Formula	Symmetry	Theory	Result
HfBr2F2	P4/mmm	r2SCAN+rVV10	volume of the unit cell 148.9 Å³; number of formula units Z 1
AlB2-type scandium diboride	-	r2SCAN	volume of the conventional unit cell 30.15 Å³; number of atoms in the cell 3
HMnOCl	Cmc2_1	PBEsol	unit-cell volume 207.1 Å³; number of atoms in the cell 16
ordered GeSb2Se1.5Te2.5	Cm	r2SCAN+rVV10	conventional cell volume 815.3 Å³; number of atoms in the cell 28